Al20V2La(100) surface (#227), terminated by a half layer of Al, with 2 Al beneath by DFT (r2SCAN) => work function 4.09 eV
TiZrCa2N4 (#10) by r2SCAN shifted to the HSE06 gap => theoretical onset above band gap 0.69 eV, onset of direct absorption at 10 per μm 2.07 eV, direct absorption at 589 nm 11 per μm, efficiency of an ideal solar cell 0.5 μm thick by direct absorption 15.4 %
DyNdTe2 (#186) by r2SCAN+rVV10 => formation energy -1.64 eV/atom
Ag2LaSi2 (#129) by DFT (r2SCAN) => states at the Fermi level 0.32 per eV per atom
PtCuAsS2 (#36), free carriers (electrons) by HSE06 + SOC => Seebeck coefficient at 300 K (doping 1e+18 per cm³) -424 μV/K, Seebeck coefficient at 300 K (doping 1e+19 per cm³) -236 μV/K, Seebeck coefficient at 300 K (doping 1e+20 per cm³) -104 μV/K, Seebeck coefficient at 300 K (doping 1e+21 per cm³) -62 μV/K
TiYLuBaO6 (#7) by DFT (r2SCAN) => theoretical band gap 3.43 eV
BaGeO3/SrHfO3 on NdScO3(001) by a dielectric-dependent hybrid + SOC => hole barrier from the first layer into the second 0.585 eV, theoretical first layer's gap 1.828 eV, theoretical second layer's gap 6.321 eV
CuRb2Cl7 (#139) by r2SCAN+rVV10 shifted to the HSE06 gap => theoretical onset above band gap 0.00 eV, onset of direct absorption at 10 per μm 1.79 eV, efficiency of an ideal solar cell 0.5 μm thick by direct absorption 28.3 %
Ra3Tl2O6 (#139) by DFT (r2SCAN) => permittivity at 633 nm (ε1) 5.0, permittivity at 633 nm (ε2) 2.4
Ru4BaO8 (#87), double counting: following, bands: r2scan, kelvin: 600 by r2SCAN+DMFT at 600 K (remark: with mostly assumed scattering) => paramagnet's power factor at 600 K by DMFT 0.0 μW/(cm K²), paramagnet's electronic thermal conductivity at 600 K by DMFT 5.1 W/(m K)
In4CdAs4S (#160), free carriers (electrons) by r2SCAN + SOC (remark: The undoped crystal's own electrons and holes change the coefficient by 10 μV/K or more up to 10¹⁸ per cm³ at 600 K and up to 10¹⁸ at 900 K, and the second set's often at heavier doping and lower temperature too. Those values hang on the gap, and on giving electrons and holes the same relaxation time. r2SCAN usually makes a gap too narrow. HSE06 gives these bands a gap of 0.39 eV) => Seebeck coefficient at 900 K (doping 1e+18 per cm³) -113 μV/K, Seebeck coefficient at 900 K (doping 1e+19 per cm³) -104 μV/K
FeZrC2 (#129) by hybrid DFT (HSE06) (remark: doubtful: it includes the strain energy of another functional's geometry) => formation energy -0.05 eV/atom
C9H12CuN4O6 (#2) by r2SCAN+rVV10 => energy above hull 192 meV/atom, cohesive energy 4.76 eV/atom, density 1.86 g/cm³
Si (110)–MoSi2 interface, with segregated Hf by DFT (r2SCAN) => interface energy 1.23 J/m²
RuFeO4 (#109) by r2SCAN+U => highest phonon frequency 749 cm-1, mean phonon frequency 381 cm-1, Debye temperature of the mean phonon frequency 731 K, zero point energy 70.8 meV/atom, isochoric specific heat at 298 K 0.505 J/(g K)
CuAgO2 (#194) by r2SCAN+U => electrons per atom (filled shells, Ag 4d) 9.7, band centre from the valence band top (filled shells, Ag 4d) -3.66 eV, electrons per atom (filled shells, Cu 3d) 9.0, band centre from the valence band top (filled shells, Cu 3d) -4.95 eV, electrons per atom (filled shells, O 2p) 5.0, band centre from the valence band top (filled shells, O 2p) -3.56 eV
Al3Ni2CoRu2 (#160) by DFT (LDA) => density of states within about 0.2 eV of the Fermi level 0.796 states/eV per atom, spin polarisation near the Fermi level -39.70 %, largest spin moment on one atom 1.488 μB
Ag6SiO8S (#141), at a temperature of 300 K by DFT (r2SCAN) => lattice thermal conductivity (a) 1.2 W/(m K), lattice thermal conductivity (b) 1.2 W/(m K), lattice thermal conductivity (c) 1.4 W/(m K)
Ta2O3(TeO3)2 (P21/c) by DFT (r2SCAN) => shear modulus 36.2 GPa, Young's modulus 88.5 GPa, Poisson ratio 0.22, density 6.51 g/cm³, hydrostatic bulk modulus 52.1 GPa, universal anisotropy index 0.37
L21 MnRu2Si by DFT (LDA) (remark: in its own antiferromagnetic order) => net magnetic moment 0.00 μB/atom
Pu3YRb4O12 (#139) by DFT (r2SCAN) => mean electron effective mass 13.00 m_e
amorphous Si86Mg14 oxide by r2SCAN+rVV10 (remark: a learned potential made the glass; this method failed its lab check; its conductivities tend to be low) => Allen-Feldman thermal conductivity at 300 K 0.933 W/(m K), thermal diffusivity at 300 K 0.534 mm²/s
Bi4Ca2Sr3 (#14) by r2SCAN+rVV10 => mean Bader basin volume (Sr) 22.0 Å³, mean Bader basin volume (Ca) 16.2 Å³, mean Bader basin volume (Bi) 53.7 Å³
CuCo2Ti3 (#123) by DFT (PBEsol) => volume 13.0 Å³/atom
VUSe3 (#62) by DFT (r2SCAN) => band centre from the valence band top (filled shells, Se 4p) -3.30 eV
spinel Fe2ZnO4 by r2SCAN+U => mean spins with what they induce (Fe) 5 μB
Zn3Cu/amorphous SiO2 by DFT (r2SCAN) (remark: a learned potential made the glass) => effective work function 4.072 eV, work function of the parted electrode 4.346 eV, unrelaxed work of separation 0.131 J/m²
melt-quenched amorphous Ge21Se79 (at.%) by r2SCAN with HSE06's shift (remark: a learned potential made the glass) => refractive index at 1550 nm 2.457
GaB2N2P (#119), at a pressure of 6 GPa by AM05 => theoretical band gap 0.79 eV
Rh2CoYB (#123) by DFT (r2SCAN) => mean interband ε2 from 800 to 2500 nm 18
B3As2Sb (I-4m2) by DFT (PBEsol) => lowest optical phonon at the zone centre (negative if imaginary) 132.1 cm⁻¹, mean lattice thermal conductivity at 300 K 289.0 W/(m K), lattice thermal conductivity across the c axis at 300 K 351.9 W/(m K), mean lattice thermal conductivity at 300 K with a single isotope of each element 348.0 W/(m K)
Cu2RuSc8 (#12) by DFT (r2SCAN) => volume 20.2 Å³/atom